Q: What does r2SCAN give for Ru₂Th [Fd-3m]?
A: The average Th Bader charge is 1.46 e and the average Ru Bader charge is -0.73 e.

Q: What does r2SCAN give for Au₃Ba₂In₄Mg [P-4m2]?
A: The average Ba Bader charge is 1.29 e, the average Mg Bader charge is 1.36 e, the average Au Bader charge is -1.19 e and the average In Bader charge is -0.09 e.

Q: What does r2SCAN give for AlCrMgS₄ [Imma]?
A: The average Mg Bader charge is 1.70 e, the average Al Bader charge is 2.34 e, the average Cr Bader charge is 1.45 e and the average S Bader charge is -1.37 e.

Q: What does r2SCAN give for Zn8GaAl2 [C2/m]?
A: The average Zn Bader charge is -0.13 e, the average Ga Bader charge is -0.13 e and the average Al Bader charge is 0.60 e.

Q: What does r2SCAN+U give for CoMn4O8 [C2/m]?
A: The average Co Bader charge is 1.46 e, the average Mn Bader charge is 1.85 e and the average O Bader charge is -1.11 e.

Q: What does r2SCAN give for MnRu₂Si [P4/mmm]?
A: The average Ru Bader charge is -0.67 e, the average Mn Bader charge is 0.78 e and the average Si Bader charge is 0.56 e.

Task: estimate the r2SCAN result for Ca₂O₈Ti₃ [P6₃mc].
Answer: average Ca Bader charge 1.60 e, average Ti Bader charge 2.33 e and average O Bader charge -1.27 e

Task: estimate the r2SCAN result for Nb₄Si₅V₂ [Ibam].
Answer: average Nb Bader charge 0.87 e, average V Bader charge 0.79 e and average Si Bader charge -1.01 e